Calculated properties

## Ba₄Pd (space group #10)
r²SCAN+rVV10 results
5p orbital population per Ba atom (occupied states): 6.0
occupied Ba 5p band center relative to the Fermi level: -14.51 eV
4d orbital population per Pd atom (occupied states): 9.7
occupied Pd 4d band center relative to the Fermi level: -3.10 eV